Computed values

CuCo₂(PO₄)₂ (P1̄, No. 2), T/K = 300; r2SCAN+U; wavenumber below which modes carry 50% of the heat in a polycrystal with 100 nm grains 85 1/cm; wavenumber below which modes carry 90% of the heat in a polycrystal with 100 nm grains 189 1/cm